{"compound": "Rb₂BaAcF₈", "space_group": "No. 119", "method": "r²SCAN", "electrons per atom (filled shells, Rb 4p)": 6.0, "band centre from the Fermi level (filled shells, Rb 4p) [eV]": -6.37, "electrons per atom (filled shells, Ba 5p)": 5.9, "band centre from the Fermi level (filled shells, Ba 5p) [eV]": -8.15, "electrons per atom (filled shells, Ac 6d)": 0.8, "band centre from the Fermi level (filled shells, Ac 6d) [eV]": -1.43}
{"compound": "Pm-3m SrTiO3(100) on Cmce Bi2TeO6(010)", "method": "r2SCAN+rVV10 with HSE06 band edges", "valence offset (film less substrate) [eV]": 0.284, "conduction offset (film less substrate) [eV]": 0.654}
{"compound": "NaMg2(SO3)2(OH)·H2O", "space_group": "P-1", "method": "r2SCAN and r2SCAN+rVV10", "electronic permittivity": 2.53, "ionic permittivity": 3.60, "refractive index": 1.59, "birefringence": 0.072, "reflectance below the gap": 0.052, "electronic polarisability [Å³ per formula unit]": 14.0}
{"compound": "caustic soda", "space_group": "No. 57", "experiment": "NaOH (Cmcm): density 2.03 g/cm³", "method": "r²SCAN", "shear modulus [GPa]": 26.5, "Young's modulus [GPa]": 66.1, "Poisson ratio": 0.25, "density [g/cm³]": 2.34, "hydrostatic bulk modulus [GPa]": 43.5, "universal anisotropy index": 0.92}
{"compound": "KPa(AsO₄)₂", "space_group": "No. 164", "method": "r²SCAN", "energy above hull [meV/atom]": 19, "cohesive energy [eV/atom]": 5.16, "density [g/cm³]": 4.38, "formation energy with spin-orbit coupling [eV/atom]": -2.199}
{"compound": "Cs₂CdPb", "space_group": "No. 63", "method": "HSE06+D3", "formation energy [eV per atom]": -0.19}
{"compound": "LaZr₂Ir₂(100) surface", "space_group": "No. 139", "system": "4.5 Å thick layer", "method": "r²SCAN", "work function [eV]": 3.25}
{"compound": "Ta₁₂Sn₃As", "space_group": "No. 47", "method": "r²SCAN", "states at the Fermi level [per eV per atom]": 0.99}